AM05 run on intermetallic TaTiRu10 (Imm2) (remark: doubtful: it includes the strain energy of another functional's geometry) finished: mixing energy relative to TaRu5 and TiRu5 in the P-62m structure = 2.657 meV/atom